1. F4HgZn (space group No. 15): G₀W₀@HSE06 minimum direct G0W0 band gap (HSE06 starting point) 5.95 eV, G0W0 offset of the lowest direct gap above the band gap (HSE06 starting point) 0.27 eV
2. K2TlBi2F10 (space group Pmmm), start: HSE06: G₀W₀@HSE06 minimum direct G0W0 band gap (HSE06 starting point) 5.21 eV, G0W0 offset of the lowest direct gap above the band gap (HSE06 starting point) 0.52 eV